Na1 P2 Tl1 Zn2 [P-3m1]
functional: PET-OMat-S (machine-learned potential)
cell volume V (Z = 1): 136.4 Å³

Co3 Ni2 Te8 [P-3m1]
functional: DFT-r2SCAN
cell volume V: 276.5 Å³
number of atoms in the cell: 13

Cd1 Ge2 Na2 S6 [Fdd2]
functional: r2SCAN+rVV10
cell volume V: 2075 Å³
number of formula units Z: 8
volume per atom: 23.58 Å³

ordered Mg0.75Hg0.25Te [P-43m]
functional: DFT-PBEsol
cell volume V (8 atoms): 269.5 Å³